Calculated properties

Compound, Space group, Case, Theory, Remark, net spin moment [Bohr magnetons per atom], experimental value
Ag₅CoSn₂, "R3m, No. 160", -, HSE, -, 0.25, -
Tb₇Cu₃Te₁₂, "P31m, No. 157", -, r²SCAN, 4f moments left out, 0.00, -
Be4Al6O12S, I-43m, -, r²SCAN, -, 0.00, -
Mn₂Ni₃As, "R-3m, No. 166", -, r²SCAN, -, 1.53, -
MgCr₂Se₄, "Fd-3m, No. 227", -, r2SCAN+rVV10, -, 0.86, -
mercury(II) fluoride (HgF₂), "P4₂/mnm, No. 136", -, r²SCAN, -, 0.00, -
Th₇Rh₃, "P6₃mc, No. 186", -, HSE06+D3, -, 0.00, -
RbNa₂BeF₆, "C2/c, No. 15", -, r²SCAN, -, 0.10, -
Am₂O(PO₄)₂, "Cmce, No. 64", -, r²SCAN, -, 0.00, -
La4Ge2Te, I-42d, -, r²SCAN, -, 0.23, -
La₂NiPt₄As₃, "P-4m2, No. 115", -, r²SCAN, -, 0.00, -
Li₆SrHf₂Zr₂N₈, "R-3m, No. 166", -, r²SCAN, -, 0.00, -
KBaPdF₆, "Cm, No. 8", -, r²SCAN, -, 0.00, -
NaCu₃F₇, "C2/c, No. 15", -, r²SCAN, -, 0.00, -
CdSbO₂F, "P2₁/c, No. 14", -, HSEsol, -, 0.00, -
Cu₅PuBr₁₂, "C2/m, No. 12", -, r2SCAN+rVV10, -, 0.17, -
LiMnFeF₆, "P321, No. 150", -, r2SCAN+U, -, 0.00, -
LiIrSe2, P-3m1, -, r2SCAN+rVV10, -, 0.00, -
Ta₂NiH₃, "Cc, No. 9", -, r²SCAN, -, 0.00, -
TiCo₇, "P-6m2, No. 187", biaxially strained by +1.5% in the (0001) plane, GGA-PBEsol, doubtful, 1.05, -
HfTaFe₂, "P4/mmm, No. 123", -, r²SCAN, -, 0.00, -
CrBr3, R-3, -, vdW-DF3-opt2, -, 0.75, saturation moment per atom = 0.75 μB (extrapolated to 0 K)
BiAuTe₃, "R3m, No. 160", -, r2SCAN+D4, -, 0.00, -
V4SiSe8, F-43m, -, r²SCAN, -, 0.00, -
In₄Se₃S₂, "P2₁/m, No. 11", -, HSEsol, -, 0.00, -
AgSO4·H2O, P-1, -, r²SCAN, -, 0.00, -
BaPbSnTeSe2, Cm, -, r2SCAN+rVV10, -, 0.00, -
Mn₂Zr₂CSi₂, "I4/mmm, No. 139", -, HSE, "doubtful: the run may have ended in a false, metastable or unconverged electronic or spin state", 0.46, -
VHfTaTe₆, "R3, No. 146", -, r2SCAN+D3(BJ), -, 0.24, -
Ca2RuSbO6, P21/c, -, r²SCAN, -, 0.00, -
Gd2CN2O2, P-3m1, +1.5% biaxial strain in the (0001) plane, PBEsol+U, -, 2.00, -
NdSb₃Te₆, "P2₁/m, No. 11", -, r2SCAN+rVV10, 4f moments left out, 0.00, -